DFT results

| Compound | Space group | Case | Functional | Remark | Result |
|---|---|---|---|---|---|
| Zr₃Sc | P6₃/mmc, #194 | - | r2SCAN | - | mean energy of a set of vacancies 2.66 eV |
| β-Si₃N₄ | - | defect pair of the Si vacancy and P substituting for Si (V(Si)–P(Si)) | PBE0 | the host may rearrange around P_Si–v_Si(+1); the host may rearrange around P_Si–v_Si(0); P_Si–v_Si can rearrange into a lower defect | transition level above valence band (+1/0) 0.61 eV |
| half-Heusler PtTiGe | F-43m, #216 | Ga substituting for Ge (Ga(Ge)), under the most favorable growth conditions for the defect | r²SCAN with HSE06 band edges | - | formation energy with Fermi level at valence band top (charge 0) 0.52 eV; formation energy with Fermi level at valence band top (charge -1) 0.57 eV |
| LaMg(100) (Pm-3m) on CoAsS(010) (Pca2₁) | - | - | r²SCAN+rVV10 with HSE06 band edges | this method failed a lab check: a barrier's change between two metals on one substrate | electron barrier 0.766 eV; hole barrier 1.02 eV |
| ZrY₄Si | Cm, #8 | - | r2SCAN | - | energy of formation -0.27 eV/atom |
| Au₃Ba₂ | Cmcm, #63 | (001) face, top layer Au3Ba2, then Au3Ba2 | r2SCAN | - | surface energy 0.62 J/m2 |
| CdMg₂O₃ | Cc, #9 | - | r2SCAN | - | nearest neighbours (Mg–O) 1.96 Å; nearest neighbours (Cd–O) 2.19 Å |
| ZnRh₂Mn | P4/mmm, #123 | - | r2SCAN | - | volume 13.6 Å³/atom |
| LiAlN₄H₈ | P2₁/c, #14 | Tm substituting for Li (Tm(Li)) | r²SCAN+rVV10 with HSE06 band edges | further charges may be stable | unpaired electrons outside 4f shells (charge +2) 0.00; unpaired electrons outside 4f shells (charge +1) 1; unpaired electrons outside 4f shells (charge 0) 0.00 |
| CrHf3N5 | P-6m2 | - | r2SCAN | - | calculated least direct gap 0.45 eV |
| GaFeMn₂ | Fm-3m, #225 | - | r2SCAN | - | colour CIELAB (L*) 76; colour CIELAB (a*) 1; colour CIELAB (b*) 4; colour CIELAB (C*) 4 |
| Zn₄Sn₄Se₇Te | P3m1, #156 | - | r2SCAN | - | density of states within about 0.4 eV of the Fermi level 0.240 states/eV per atom |
| Ge₅Si₃ | P-43m, #215 | - | GFN1-xTB (tight binding) | without LO-TO splitting | top optical phonon 327 cm-1 |
| NbAs₂ | C2/m, #12 | neutral As vacancy (V(As)), Wyckoff 4i, x = 0.14, y = 0, z = 0.53, arsenic-rich growth | r2SCAN | - | defect formation energy 2.75 eV |
| AgMgIn2Te4 | Fmm2 | - | r²SCAN+rVV10 | - | daylight through a 10 nm film 62 %; width of hyperbolic range 0.96 eV; mean interband ε2 from 800 to 2500 nm 0.11 |
| GaPu₃ | Pm-3m, #221 | (111) face, 5.1 Å thick layer | PBEsol+SOC | not the ground state | surface energy 1.35 J/m2 |
| CdHg₂Se₂S | Cm, #8 | - | HSE06 | - | calculated band gap 0.52 eV |
| VSn₂In₃Ca₃O₁₄ | P321, #150 | - | optPBE-vdW | doubtful | extinction coefficient at 589 nm 0.485 |
| NiMgSrH₄ | P2₁3, #198 | H vacancy (V(H)), Wyckoff site 4a, x = 0.93, y = 0.93, z = 0.93 | r²SCAN with HSE06 band edges | further charges may be stable | unpaired electrons (charge +1) 0.00; unpaired electrons (charge 0) 1; unpaired electrons (charge -1) 0.00 |
| AlMo₄W | C2/m, #12 | - | r2SCAN | - | plasma frequency 3.59 eV; rms Fermi velocity 3.89 ×10⁵ m/s; resistivity times mean free path 16.0 ×10⁻¹⁶ Ω m²; lowest plasma frequency 3.43 eV; highest plasma frequency 3.80 eV; resistivity times mean free path along best axis 15.0 ×10⁻¹⁶ Ω m² |
| amorphous Ge–Sb–Te–Se (27 at.% Ge, 10 at.% Sb, 29 at.% Te and 34 at.% Se) | - | - | r²SCAN+rVV10 | a learned potential made the glass; this method failed its lab check; its conductivities tend to be low | Allen-Feldman thermal conductivity (100 K) 0.130 W/(m K); Allen-Feldman thermal conductivity (150 K) 0.136 W/(m K); Allen-Feldman thermal conductivity (200 K) 0.139 W/(m K); Allen-Feldman thermal conductivity (250 K) 0.140 W/(m K); Allen-Feldman thermal conductivity (400 K) 0.141 W/(m K); Allen-Feldman thermal conductivity (500 K) 0.141 W/(m K) |
| BaSr2Mg2As4 | C2/m | - | r²SCAN+SOC | - | energy of mixing from Ba3Mg2As4 and Sr3Mg2As4 in the C2/m structure 21.91 meV/atom |
| Sc₂AgAsSe₂ | I-4m2, #119 | - | PET-OMat-S (machine-learned potential) | - | lowest optical phonon at the zone centre (negative if imaginary) 26.32 cm⁻¹ |
| GaIn₄As₃Sb₂ | R3m, #160 | (11-20)-plane biaxial strain: +1.5% | optB88-vdW | - | energy relative to the unstrained cell 3.421 meV/atom; mean in-plane stress, positive in tension 1.126 GPa |
| Pt₆Rh₂Nb | C2/m, #12 | - | r2SCAN | - | energy of formation -0.34 eV/atom |
| α-Tb₂S₃ | - | - | r2SCAN | - | elastic constant (C44) 54.5 GPa; elastic constant (C55) 46.7 GPa; elastic constant (C66) 43.6 GPa |
| AuPd₁₄Mg | Amm2, #38 | - | r2SCAN | - | volume 15.2 Å³/atom |
| AlIrSr | P4/nmm, #129 | Ir-193 Mossbauer data | r2SCAN | - | isomer shift against Ir metal (Ir) 1.85 mm/s |
| LiAgThSe3 | Cmcm | - | r²SCAN + SOC | - | valence split off energy 0.17 eV; valence spin splitting 0.00 meV; valence spin splitting coefficient α 0.00 eV Å; conduction spin splitting 0.00 meV; conduction spin splitting coefficient α 0.00 eV Å |
| Pt₁₁Zr₉ | I4/m, #87 | - | r2SCAN | - | absorption of a small sphere in water (400 to 700 nm) 14 μm²/μm³; absorption of a small sphere in water (700 to 1350 nm) 5.5 μm²/μm³ |
| Cu₂Pt | C2/m, #12 | - | PBEsol | - | lowest optical phonon at the zone centre (negative if imaginary) 90.29 cm⁻¹ |
| CoSrOSe | P6₃mc, #186 | at T = 300 K | r2SCAN | - | median speed (heat carriers along the best direction) 1.6 km/s; median lifetime (heat carriers along the best direction) 11 ps |